Task: estimate the r2SCAN meta-GGA result for K2HfF6 (C2/c).
Answer: molar heat capacity at constant volume at 50 K 45.9 J/(mol K), molar heat capacity at constant volume at 100 K 103.5 J/(mol K), molar heat capacity at constant volume at 200 K 169.2 J/(mol K), molar heat capacity at constant volume at 298 K 194.4 J/(mol K), molar heat capacity at constant volume at 600 K 216.0 J/(mol K) and molar heat capacity at constant volume at 1000 K 221.4 J/(mol K)

Task: estimate the r2SCAN+U result for lithium iron orthosilicate (Li2FeSiO4) (P21/c, monoclinic).
Answer: molar heat capacity at constant volume at 50 K 13.6 J/(mol K), molar heat capacity at constant volume at 100 K 44.0 J/(mol K), molar heat capacity at constant volume at 200 K 100.8 J/(mol K), molar heat capacity at constant volume at 298 K 136.0 J/(mol K), molar heat capacity at constant volume at 600 K 177.6 J/(mol K) and molar heat capacity at constant volume at 1000 K 191.2 J/(mol K)

Q: What does r2SCAN meta-GGA give for Sr6MnN5 (P63/mcm, hexagonal)?
A: The molar heat capacity at constant volume at 50 K is 72 J/(mol K), the molar heat capacity at constant volume at 100 K is 157 J/(mol K), the molar heat capacity at constant volume at 200 K is 232 J/(mol K), the molar heat capacity at constant volume at 298 K is 262 J/(mol K), the molar heat capacity at constant volume at 600 K is 288 J/(mol K) and the molar heat capacity at constant volume at 1000 K is 295 J/(mol K).

Task: estimate the r2SCAN meta-GGA result for Sr2CaF6 (Immm, orthorhombic).
Answer: molar heat capacity at constant volume at 50 K 31.5 J/(mol K), molar heat capacity at constant volume at 100 K 103.5 J/(mol K), molar heat capacity at constant volume at 200 K 177.3 J/(mol K), molar heat capacity at constant volume at 298 K 200.7 J/(mol K), molar heat capacity at constant volume at 600 K 218.7 J/(mol K) and molar heat capacity at constant volume at 1000 K 222.3 J/(mol K)

Task: estimate the r2SCAN+U result for CoBO3 (R-3c, rhombohedral).
Answer: molar heat capacity at constant volume at 50 K 2.0 J/(mol K), molar heat capacity at constant volume at 100 K 14.5 J/(mol K), molar heat capacity at constant volume at 200 K 47.0 J/(mol K), molar heat capacity at constant volume at 298 K 70.0 J/(mol K), molar heat capacity at constant volume at 600 K 102.5 J/(mol K) and molar heat capacity at constant volume at 1000 K 115.5 J/(mol K)

Q: What does r2SCAN meta-GGA give for Sr4ZrN4 (P-1, triclinic)?
A: The molar heat capacity at constant volume at 50 K is 48.6 J/(mol K), the molar heat capacity at constant volume at 100 K is 108.9 J/(mol K), the molar heat capacity at constant volume at 200 K is 169.2 J/(mol K), the molar heat capacity at constant volume at 298 K is 193.5 J/(mol K), the molar heat capacity at constant volume at 600 K is 215.1 J/(mol K) and the molar heat capacity at constant volume at 1000 K is 221.4 J/(mol K).

Task: estimate the r2SCAN meta-GGA result for CuTaO3F (P-1, triclinic).
Answer: molar heat capacity at constant volume at 50 K 19.8 J/(mol K), molar heat capacity at constant volume at 100 K 51.6 J/(mol K), molar heat capacity at constant volume at 200 K 94.2 J/(mol K), molar heat capacity at constant volume at 298 K 115.8 J/(mol K), molar heat capacity at constant volume at 600 K 138.6 J/(mol K) and molar heat capacity at constant volume at 1000 K 145.2 J/(mol K)

Task: estimate the r2SCAN+U result for Sr4FeRuO8 (Cmmm).
Answer: molar heat capacity at constant volume at 50 K 56 J/(mol K), molar heat capacity at constant volume at 100 K 144 J/(mol K), molar heat capacity at constant volume at 200 K 245 J/(mol K), molar heat capacity at constant volume at 298 K 290 J/(mol K), molar heat capacity at constant volume at 600 K 332 J/(mol K) and molar heat capacity at constant volume at 1000 K 343 J/(mol K)

Q: What does r2SCAN+U give for Mg2TaVO6 (R3)?
A: The molar heat capacity at constant volume at 50 K is 16 J/(mol K), the molar heat capacity at constant volume at 100 K is 61 J/(mol K), the molar heat capacity at constant volume at 200 K is 144 J/(mol K), the molar heat capacity at constant volume at 298 K is 187 J/(mol K), the molar heat capacity at constant volume at 600 K is 230 J/(mol K) and the molar heat capacity at constant volume at 1000 K is 242 J/(mol K).

Task: estimate the r2SCAN+rVV10 result for CuGaBrCl3 (P1).
Answer: molar heat capacity at constant volume at 50 K 60.6 J/(mol K), molar heat capacity at constant volume at 100 K 99.0 J/(mol K), molar heat capacity at constant volume at 200 K 130.2 J/(mol K), molar heat capacity at constant volume at 298 K 139.8 J/(mol K), molar heat capacity at constant volume at 600 K 147.0 J/(mol K) and molar heat capacity at constant volume at 1000 K 148.8 J/(mol K)

Task: estimate the r2SCAN+U result for LiMnVF6 (P42nm, tetragonal).
Answer: molar heat capacity at constant volume at 50 K 30.6 J/(mol K), molar heat capacity at constant volume at 100 K 88.2 J/(mol K), molar heat capacity at constant volume at 200 K 159.3 J/(mol K), molar heat capacity at constant volume at 298 K 189.0 J/(mol K), molar heat capacity at constant volume at 600 K 214.2 J/(mol K) and molar heat capacity at constant volume at 1000 K 220.5 J/(mol K)

Task: estimate the r2SCAN meta-GGA result for rock-salt MgS (Fm-3m).
Answer: molar heat capacity at constant volume at 50 K 5.6 J/(mol K), molar heat capacity at constant volume at 100 K 22.8 J/(mol K), molar heat capacity at constant volume at 200 K 39.8 J/(mol K), molar heat capacity at constant volume at 298 K 44.8 J/(mol K), molar heat capacity at constant volume at 600 K 48.6 J/(mol K) and molar heat capacity at constant volume at 1000 K 49.4 J/(mol K)
Experiment gives MgS (Fm-3m) a heat capacity of 45.6 J/(mol K) (298 K).

Q: What does r2SCAN+U+rVV10 give for Cs2NaVCl6 (Fm-3m, cubic)?
A: The molar heat capacity at constant volume at 50 K is 101 J/(mol K), the molar heat capacity at constant volume at 100 K is 174 J/(mol K), the molar heat capacity at constant volume at 200 K is 223 J/(mol K), the molar heat capacity at constant volume at 298 K is 237 J/(mol K), the molar heat capacity at constant volume at 600 K is 246 J/(mol K) and the molar heat capacity at constant volume at 1000 K is 248 J/(mol K).

Q: What does r2SCAN+U give for CsTiF4 (P4/nmm, tetragonal)?
A: The molar heat capacity at constant volume at 50 K is 43.2 J/(mol K), the molar heat capacity at constant volume at 100 K is 79.2 J/(mol K), the molar heat capacity at constant volume at 200 K is 114.6 J/(mol K), the molar heat capacity at constant volume at 298 K is 130.2 J/(mol K), the molar heat capacity at constant volume at 600 K is 144.0 J/(mol K) and the molar heat capacity at constant volume at 1000 K is 147.6 J/(mol K).

Task: estimate the r2SCAN meta-GGA result for Fe7Pt (Im-3m, cubic).
Answer: molar heat capacity at constant volume at 50 K 29.6 J/(mol K), molar heat capacity at constant volume at 100 K 101.6 J/(mol K), molar heat capacity at constant volume at 200 K 164.8 J/(mol K), molar heat capacity at constant volume at 298 K 182.4 J/(mol K), molar heat capacity at constant volume at 600 K 195.2 J/(mol K) and molar heat capacity at constant volume at 1000 K 197.6 J/(mol K)

Task: estimate the r2SCAN meta-GGA result for Y3ONTe2 (Pnma).
Answer: molar heat capacity at constant volume at 50 K 51.1 J/(mol K), molar heat capacity at constant volume at 100 K 97.3 J/(mol K), molar heat capacity at constant volume at 200 K 137.2 J/(mol K), molar heat capacity at constant volume at 298 K 154.0 J/(mol K), molar heat capacity at constant volume at 600 K 168.7 J/(mol K) and molar heat capacity at constant volume at 1000 K 172.2 J/(mol K)

Task: estimate the r2SCAN meta-GGA result for Cu2BeGeSe4 (I-42m).
Answer: molar heat capacity at constant volume at 50 K 58.4 J/(mol K), molar heat capacity at constant volume at 100 K 118.4 J/(mol K), molar heat capacity at constant volume at 200 K 167.2 J/(mol K), molar heat capacity at constant volume at 298 K 183.2 J/(mol K), molar heat capacity at constant volume at 600 K 195.2 J/(mol K) and molar heat capacity at constant volume at 1000 K 197.6 J/(mol K)

Q: What does r2SCAN+rVV10 give for AsSe2 (C2, monoclinic)?
A: The molar heat capacity at constant volume at 50 K is 30.9 J/(mol K), the molar heat capacity at constant volume at 100 K is 52.5 J/(mol K), the molar heat capacity at constant volume at 200 K is 67.2 J/(mol K), the molar heat capacity at constant volume at 298 K is 71.1 J/(mol K), the molar heat capacity at constant volume at 600 K is 73.8 J/(mol K) and the molar heat capacity at constant volume at 1000 K is 74.4 J/(mol K).

Q: What does r2SCAN+rVV10 give for C8H4N2O2 (P21/c, monoclinic)?
A: The molar heat capacity at constant volume at 50 K is 34 J/(mol K), the molar heat capacity at constant volume at 100 K is 59 J/(mol K), the molar heat capacity at constant volume at 200 K is 102 J/(mol K), the molar heat capacity at constant volume at 298 K is 149 J/(mol K), the molar heat capacity at constant volume at 600 K is 259 J/(mol K) and the molar heat capacity at constant volume at 1000 K is 323 J/(mol K).

Q: What does r2SCAN meta-GGA give for SrAgF5 (C2/c)?
A: The molar heat capacity at constant volume at 50 K is 45.5 J/(mol K), the molar heat capacity at constant volume at 100 K is 93.1 J/(mol K), the molar heat capacity at constant volume at 200 K is 137.9 J/(mol K), the molar heat capacity at constant volume at 298 K is 154.7 J/(mol K), the molar heat capacity at constant volume at 600 K is 169.4 J/(mol K) and the molar heat capacity at constant volume at 1000 K is 172.9 J/(mol K).

Task: estimate the r2SCAN meta-GGA result for Ta2Ir2InSb (I-42d).
Answer: molar heat capacity at constant volume at 50 K 44.4 J/(mol K), molar heat capacity at constant volume at 100 K 101.4 J/(mol K), molar heat capacity at constant volume at 200 K 135.0 J/(mol K), molar heat capacity at constant volume at 298 K 142.8 J/(mol K), molar heat capacity at constant volume at 600 K 147.6 J/(mol K) and molar heat capacity at constant volume at 1000 K 148.8 J/(mol K)

Q: What does r2SCAN meta-GGA give for HoCr2Si2 (I4/mmm, tetragonal)?
A: The molar heat capacity at constant volume at 50 K is 22.5 J/(mol K), the molar heat capacity at constant volume at 100 K is 59.5 J/(mol K), the molar heat capacity at constant volume at 200 K is 97.5 J/(mol K), the molar heat capacity at constant volume at 298 K is 110.5 J/(mol K), the molar heat capacity at constant volume at 600 K is 121.0 J/(mol K) and the molar heat capacity at constant volume at 1000 K is 123.5 J/(mol K).

Task: estimate the r2SCAN meta-GGA result for Zr5TaSi4 (P4/m, tetragonal).
Answer: molar heat capacity at constant volume at 50 K 38 J/(mol K), molar heat capacity at constant volume at 100 K 117 J/(mol K), molar heat capacity at constant volume at 200 K 196 J/(mol K), molar heat capacity at constant volume at 298 K 222 J/(mol K), molar heat capacity at constant volume at 600 K 242 J/(mol K) and molar heat capacity at constant volume at 1000 K 247 J/(mol K)

Q: What does r2SCAN meta-GGA give for alpha-Na2PtO3 (C2/c)?
A: The molar heat capacity at constant volume at 50 K is 14.4 J/(mol K), the molar heat capacity at constant volume at 100 K is 45.0 J/(mol K), the molar heat capacity at constant volume at 200 K is 93.0 J/(mol K), the molar heat capacity at constant volume at 298 K is 117.6 J/(mol K), the molar heat capacity at constant volume at 600 K is 140.4 J/(mol K) and the molar heat capacity at constant volume at 1000 K is 146.4 J/(mol K).

Q: What does r2SCAN meta-GGA give for Zn2Ge2As3P (C2)?
A: The molar heat capacity at constant volume at 50 K is 51.2 J/(mol K), the molar heat capacity at constant volume at 100 K is 112.0 J/(mol K), the molar heat capacity at constant volume at 200 K is 166.4 J/(mol K), the molar heat capacity at constant volume at 298 K is 183.2 J/(mol K), the molar heat capacity at constant volume at 600 K is 195.2 J/(mol K) and the molar heat capacity at constant volume at 1000 K is 197.6 J/(mol K).

Task: estimate the r2SCAN meta-GGA result for Li2Cu3(SeO3)2(SeO4)2 (C2/c, monoclinic).
Answer: molar heat capacity at constant volume at 50 K 83 J/(mol K), molar heat capacity at constant volume at 100 K 191 J/(mol K), molar heat capacity at constant volume at 200 K 340 J/(mol K), molar heat capacity at constant volume at 298 K 426 J/(mol K), molar heat capacity at constant volume at 600 K 524 J/(mol K) and molar heat capacity at constant volume at 1000 K 554 J/(mol K)

Task: estimate the r2SCAN meta-GGA result for Ba6Os2ON6 (R-3, rhombohedral).
Answer: molar heat capacity at constant volume at 50 K 132 J/(mol K), molar heat capacity at constant volume at 100 K 228 J/(mol K), molar heat capacity at constant volume at 200 K 300 J/(mol K), molar heat capacity at constant volume at 298 K 328 J/(mol K), molar heat capacity at constant volume at 600 K 360 J/(mol K) and molar heat capacity at constant volume at 1000 K 369 J/(mol K)

Task: estimate the r2SCAN meta-GGA result for Ca2AuN (Cmcm, orthorhombic).
Answer: molar heat capacity at constant volume at 50 K 28.4 J/(mol K), molar heat capacity at constant volume at 100 K 54.8 J/(mol K), molar heat capacity at constant volume at 200 K 80.8 J/(mol K), molar heat capacity at constant volume at 298 K 90.0 J/(mol K), molar heat capacity at constant volume at 600 K 97.2 J/(mol K) and molar heat capacity at constant volume at 1000 K 98.8 J/(mol K)

Task: estimate the r2SCAN+rVV10 result for Sn3IrS8 (C2/m, monoclinic).
Answer: molar heat capacity at constant volume at 50 K 60 J/(mol K), molar heat capacity at constant volume at 100 K 145 J/(mol K), molar heat capacity at constant volume at 200 K 239 J/(mol K), molar heat capacity at constant volume at 298 K 269 J/(mol K), molar heat capacity at constant volume at 600 K 292 J/(mol K) and molar heat capacity at constant volume at 1000 K 296 J/(mol K)

Task: estimate the r2SCAN meta-GGA result for Rb2MgFeH6 (P-3m1, trigonal).
Answer: molar heat capacity at constant volume at 50 K 45 J/(mol K), molar heat capacity at constant volume at 100 K 72 J/(mol K), molar heat capacity at constant volume at 200 K 102 J/(mol K), molar heat capacity at constant volume at 298 K 129 J/(mol K), molar heat capacity at constant volume at 600 K 190 J/(mol K) and molar heat capacity at constant volume at 1000 K 222 J/(mol K)

Q: What does r2SCAN meta-GGA give for Ag2VO2(AsO4) (P-1, triclinic)?
A: The molar heat capacity at constant volume at 50 K is 56 J/(mol K), the molar heat capacity at constant volume at 100 K is 100 J/(mol K), the molar heat capacity at constant volume at 200 K is 158 J/(mol K), the molar heat capacity at constant volume at 298 K is 190 J/(mol K), the molar heat capacity at constant volume at 600 K is 229 J/(mol K) and the molar heat capacity at constant volume at 1000 K is 241 J/(mol K).

Q: What does r2SCAN meta-GGA give for ordered Mg0.75Zn0.25S (P-43m, cubic)?
A: The molar heat capacity at constant volume at 50 K is 9.0 J/(mol K), the molar heat capacity at constant volume at 100 K is 22.2 J/(mol K), the molar heat capacity at constant volume at 200 K is 38.2 J/(mol K), the molar heat capacity at constant volume at 298 K is 44.0 J/(mol K), the molar heat capacity at constant volume at 600 K is 48.2 J/(mol K) and the molar heat capacity at constant volume at 1000 K is 49.2 J/(mol K).